Simulation summary

| crystal | symmetry | theory | remark | formation energy from the elements [eV atom⁻¹] | measured |
|---|---|---|---|---|---|
| orthorhombic Ga3La2Mg | Fmmm | r2SCAN meta-GGA | - | -0.59 | - |
| rhombohedral C2Mo2V | R-3m | r2SCAN+D3(BJ) | - | -0.30 | - |
| orthorhombic Ga3In3NSb5 | Pmm2 | r2SCAN meta-GGA | - | 0.17 | - |
| monoclinic Al5Ca2F19 | C2/m | r2SCAN meta-GGA | - | -3.93 | - |
| rhombohedral cadmium chloride | R-3m | r2SCAN+rVV10 | - | -1.43 | formation enthalpy -93.6 kcal/mol (CdCl2 type, 298 K) |
| monoclinic Ba24Cr7MoO48 | Cm | r2SCAN meta-GGA | - | -2.65 | - |
| orthorhombic Ba2MnO22Sr6Ti7 | Cmm2 | r2SCAN+U | - | -3.28 | - |
| monoclinic Pd7Pt3 | C2/m | r2SCAN meta-GGA | - | -0.02 | - |
| tetragonal Sb2SnY4 | I-42d | r2SCAN+rVV10 | - | -1.11 | - |
| tetragonal ordered Ta0.8Nb0.2Mn | P4/mmm | r2SCAN meta-GGA | - | -0.10 | - |
| monoclinic F5HSn | C2/c | r2SCAN+rVV10 | - | -2.34 | - |
| TiSbO2 | Cmc21 | r2SCAN+U+rVV10 | - | -2.43 | - |
| trigonal AuNiSn2 | P-3m1 | DFT-LDA | - | -0.31 | - |
| monoclinic InLa2NaTe4 | P2/m | MACE-MPA-0 (machine-learned potential) | - | -1.26 | - |
| L10 PdPt | - | PET-MAD-S 1.6 (machine-learned potential) | - | -0.05 | - |
| YRuVO6 | P-1 | r2SCAN meta-GGA | - | -2.47 | - |
| monoclinic Fe2I8U | C2/m | r2SCAN+U+rVV10 | - | -0.66 | - |
| orthorhombic Mg2RuZn | Imm2 | r2SCAN meta-GGA | - | -0.07 | - |
| Sc5Zr4TiCo5Ni5As10 | R3m | r2SCAN meta-GGA | - | -0.94 | - |
| monoclinic K3Se6U2Y | C2/m | r2SCAN+rVV10 | - | -1.77 | - |
| TlPaS3 | R-3 | r2SCAN+rVV10 | - | -1.39 | - |
| Ca3SiO5 | P-43m | DFT (PBEsol) | doubtful: two programs disagree under PBEsol | -3.06 | Ca3SiO5 (phase not stated): formation enthalpy -2968.3 kJ/mol, or -3.4183 eV/atom (298 K) |
| orthorhombic AlBi3Ga3N | Pmm2 | DFT-LDA | - | 0.04 | - |
| tetragonal Ge4HfNi2Ti | P4mm | r2SCAN meta-GGA | - | -0.47 | - |